Computed values

Formula	Space group	Functional	Result
orthorhombic tridymite (SiO2)	No. 20	rigid-ion Morse (force field)	unit cell volume (24 atoms) 365.4 Å³
Ba2Ti2O5S	Pmm2	MACE-MPA-0 (machine-learned potential)	unit cell volume 155.2 Å³; number of formula units Z 1
Ti2CN	R-3m	RPBE	unit cell volume (hexagonal axes) 120.7 Å³; number of atoms in the cell 12
B1 S2 Se3 Y6	No. 12	MACE-MPA-0 (machine-learned potential)	unit cell volume 539.0 Å³; number of atoms in the cell 24